First-principles data

Sr10Ca in C2/m by r²SCAN => crystal density 2.48 g/cm3
SiTeSe in C2/m, #12 by r²SCAN+rVV10 => crystal density 4.11 g/cm3, decomposition energy ΔEd (compound minus competing phases) 32 meV atom⁻¹, cohesive energy 3.60 eV atom⁻¹
Bi₂PTe₃I₂Br in Cm, #8 by rev-vdW-DF2 => crystal density 6.10 g/cm3, decomposition energy ΔEd (compound minus competing phases) 48 meV atom⁻¹
Ba₂RuO₄(O₂) in Pbcm, #57 by r²SCAN => crystal density 4.43 g/cm3, decomposition energy ΔEd (compound minus competing phases) 113 meV atom⁻¹, cohesive energy 4.87 eV atom⁻¹
P₂Se₃ in P2₁/c, #14, no spin by r²SCAN+rVV10 => crystal density 3.93 g/cm3, cohesive energy 3.11 eV atom⁻¹
Ge₁₃Te₃₇Se₅₀ glass (at.%) by r²SCAN+rVV10 (remark: a learned potential made the glass) => volumetric mass density 4.88 g/cm3
CaLaMgTaO6 in P21 by r²SCAN+rVV10 => crystal density 6.53 g/cm3, decomposition energy ΔEd (compound minus competing phases) -29 meV atom⁻¹, cohesive energy 6.83 eV atom⁻¹
CsBaAu3 in Cmcm by r²SCAN => crystal density 8.84 g/cm3, decomposition energy ΔEd (compound minus competing phases) 36 meV atom⁻¹, cohesive energy 3.18 eV atom⁻¹, density of states at the Fermi energy 0.25 per eV per atom
rhodium tantalum molybdenum oxide RhTaMoO₇ in P1̄, #2 by r²SCAN+rVV10 => crystal density 7.30 g/cm3, decomposition energy ΔEd (compound minus competing phases) 16 meV atom⁻¹, cohesive energy 6.17 eV atom⁻¹
Sc₂Pd₆Ga intermetallic in R3̄m, #166 by r²SCAN => crystal density 8.76 g/cm3
Cs3NiCl5 in C2/m by r²SCAN+U+rVV10 => crystal density 3.55 g/cm3
mercury telluride Hg₂Te in P3m1, #156 by r²SCAN+rVV10 => crystal density 9.18 g/cm3, decomposition energy ΔEd (compound minus competing phases) 12 meV atom⁻¹, cohesive energy 1.42 eV atom⁻¹, density of states at the Fermi energy 0.11 per eV per atom